First-principles data

Task: estimate the AM05 result for Cu3Au-type NbIr$_{3}$.
Answer: unit-cell volume (Z = 1) 58.44 Å³ and volume per atom 14.61 Å³

Q: What does MACE-MPA-0 (machine-learned potential) give for CsInHf$_{2}$O$_{6}$ [No. 123]?
A: The unit-cell volume (10 atoms) is 145.2 Å³.

Q: What does HSE06 give for Cu2NiMnO6 [R3]?
A: The unit-cell volume (hexagonal axes) is 280.2 Å³ and the number of formula units Z is 3.

Q: What does GFN1-xTB (tight binding) give for ordered Al$_{0.5}$Ga$_{0.5}$P [No. 115]?
A: The unit-cell volume (4 atoms) is 87.65 Å³.

Q: What does r2SCAN+rVV10 give for CsEuBr3 [Pnma]?
A: The unit-cell volume is 781.4 Å³ and the number of formula units Z is 4.

Q: What does r2SCAN give for MoAlSi [Fdd2]?
A: The unit-cell volume is 340.4 Å³ and the number of formula units Z is 8.

Q: What does HSE06 give for Mo$_{3}$Ru$_{3}$AgAl [No. 25]?
A: The unit-cell volume (8 atoms) is 117.3 Å³.

Task: estimate the r2SCAN result for NaCuO [No. 139].
Answer: unit-cell volume 355.0 Å³, number of formula units Z 8 and volume per atom 14.79 Å³

Task: estimate the rev-vdW-DF2 result for Pb$_{2}$MgS$_{2}$Se [No. 164].
Answer: unit-cell volume (Z = 1) 150.1 Å³

Task: estimate the r2SCAN result for LiGa [No. 227].
Answer: unit-cell volume (16 atoms) 239.2 Å³ and volume per atom 14.95 Å³

Task: estimate the r2SCAN result for NiAs-type vanadium monosulfide [No. 194].
Answer: unit-cell volume (4 atoms) 53.12 Å³

Task: estimate the r2SCAN result for ordered Mo$_{0.5}$W$_{1.5}$Ta [No. 123].
Answer: unit-cell volume 98.56 Å³, number of atoms in the cell 6 and volume per atom 16.43 Å³